First-principles data

Pb2HgI4 (C2/m)
functional: PET-OMAD-S (machine-learned potential)
volume of the unit cell: 656.2 Å³
number of atoms in the cell: 14

Pt4P (R-3m)
functional: r²SCAN
volume of the unit cell (hexagonal axes, 30 atoms): 473.4 Å³
volume per atom: 15.78 Å³

CrB-type VB (Cmcm)
functional: LAK
volume of the unit cell (8 atoms): 73.48 Å³
volume per atom: 9.185 Å³

Nb2PdTe6 (C2/m)
functional: rVV10
volume of the unit cell: 507.9 Å³
number of formula units Z: 2

BiAg6PSe8 (F-43m)
functional: r²SCAN
volume of the unit cell (Z = 4): 1720 Å³

ordered Hf0.25Zr0.75S2 (P-4m2)
functional: GFN1-xTB (tight binding)
volume of the unit cell (12 atoms): 252.5 Å³

C15 Cr2Nb
functional: rVV10
volume of the unit cell (Z = 8): 340.3 Å³
volume per atom: 14.18 Å³

ZnSn3O4 (Pmm2)
functional: MACE-MPA-0+D3(BJ) (machine-learned potential)
volume of the unit cell: 143.9 Å³
number of formula units Z: 1

MnMgGd2O6 (R-3)
functional: r2SCAN+U
volume of the unit cell (hexagonal axes): 330.9 Å³
number of formula units Z: 3

TiMg2Sc2 (I4/mmm)
functional: r²SCAN
volume of the unit cell: 223.4 Å³
number of formula units Z: 2

Sn4SeS3Te4 (Cm)
functional: rVV10
volume of the unit cell: 739.8 Å³
number of formula units Z: 2

Sn3Li2O7 (P-1)
functional: r2SCAN+rVV10
volume of the unit cell: 283.7 Å³
number of atoms in the cell: 24

Nb2CeCsO7 (P4/mmm)
functional: r2SCAN+U
volume of the unit cell (11 atoms): 172.0 Å³

CuIrMo2 (Fmmm)
functional: MACE-MPA-0 (machine-learned potential)
volume of the unit cell (16 atoms): 229.9 Å³
volume per atom: 14.37 Å³

ZnSr2GeS5 (Pca21)
functional: r²SCAN
volume of the unit cell (36 atoms): 862.2 Å³

CoMnHf2 (P4/mmm)
functional: GGA-PBEsol
volume of the unit cell: 59.76 Å³
number of atoms in the cell: 4

AuK2Rb2Br2Cl (P2/m)
functional: DFT-LDA
volume of the unit cell (Z = 1): 264.5 Å³

SnIn5Ni6 (R32)
functional: HSE03
volume of the unit cell (hexagonal axes, 36 atoms): 624.1 Å³
volume per atom: 17.34 Å³

Zn2CrGe2 (Imm2)
functional: BLYP
remark: doubtful: it relaxed to a cell whose proportions differ from the given one's by over 8%
volume of the unit cell (10 atoms): 198.0 Å³

HfNbO4 (P-4m2)
functional: DFT-LDA
volume of the unit cell: 61.84 Å³
number of atoms in the cell: 6

ordered Sr1.875Ca0.125CoNbO6 (Cm)
functional: r2SCAN+U
volume of the unit cell: 1872 Å³
number of atoms in the cell: 160

YSc4Rh (Cmcm)
functional: GGA-PBE
volume of the unit cell: 565.9 Å³
number of atoms in the cell: 24

KRb3H4 (Cmmm)
functional: HSEsol
volume of the unit cell: 400.6 Å³
number of formula units Z: 2
volume per atom: 25.04 Å³

CsGeSbI6 (P312)
functional: GGA-PBEsol
volume of the unit cell (9 atoms): 435.8 Å³